DFT results

Compound; Symmetry; System; Method; Remark; Result
Y5Ir2Ag2; Cmce, No. 64; -; DFT (r2SCAN); -; "unscreened Drude plasma energy 2.44 eV; smallest principal Drude plasma energy ħω_p 2.13 eV; energy of the lowest plasmon mode 11.72 eV; Q_LSP (−ε′/ε″) at 633 nm 0.28; solar absorptivity of the opaque material 43 %; T_vis of a 10 nm film 28 %"
MnFe2Pt5; Cmmm, No. 65; -; DFT (r2SCAN); -; "absolute value of the spin moment μS at the Mn site (SOC included) 3.91 μB; absolute value of the spin moment μS at the Fe site (SOC included) 3.51 μB"
ScWF6; Fm-3m; neutral W vacancy, 32-atom cell, from the pure elements; mBEEF; doubtful: it includes the strain energy of another functional's geometry; formation energy E_f -1.84 eV
In4GaP3Sb2; R3m, No. 160; (11-20) plane strained biaxially by +0.8%; DFT (PBEsol); -; "E(ε) − E(0) 1.113 meV per atom; direction-averaged in-plane stress σip (positive for tension) 0.825 GPa"
Sc12Ni6In; Im-3; (110) surface; DFT (r2SCAN); -; surface energy σ 1.43 J/m²
Ca3Pd3Ga8; C2/m, No. 12; -; DFT (r2SCAN); -; mean atomic volume 18.4 Å^3/atom
Ba3NbF10; Cmcm, No. 63; -; DFT (r2SCAN); -; "band gap pressure coefficient 17.1 meV/GPa; theoretical band gap volume deformation potential -1.15 eV; theoretical volume deformation potential of the minimum direct band gap -1.14 eV; volume scaling exponent of the magnetic moment 0.04; K 67.4 GPa"
LaNb3O9; C2/m; -; hybrid DFT (HSE06); -; net magnetization 0.00 Bohr magnetons per atom
Mn5Fe5Ga2; Cm, No. 8; (100)-oriented surface; RPBE; -; "C adsorption energy (RPBE) 0.93 eV; O adsorption energy (RPBE) -0.88 eV; RPBE adsorption energy of C relative to that of O 1.809 eV"
Pb3(IO3)2Cl4; C2/c, No. 15; -; r²SCAN shifted to the HSE06 gap + spin-orbit coupling; -; "refractive index at 589 nm at 9° to the c axis 2.21; refractive index at 589 nm for light polarized along b 2.22; refractive index (589 nm, nearly ⊥ bc plane) 2.29"
Ba2LaFe2O7; I4/mmm, No. 139; -; r²SCAN+U; -; "Ba 5p PDOS per atom integrated over occupied states 5.9; occupied Ba 5p band centre relative to EF -11.63 eV; La 5d PDOS per atom integrated over occupied states 1.1; occupied La 5d band centre relative to EF -3.50 eV; La 4f PDOS per atom integrated over occupied states 0.2; occupied La 4f band centre relative to EF -2.56 eV"
scheelite-type rubidium periodate; -; Rb-site Ba; r²SCAN with HSE06 band edges; further charges may be stable; "number of unpaired electrons in the +1 charge state 0.00; number of unpaired electrons in the 0 charge state 1"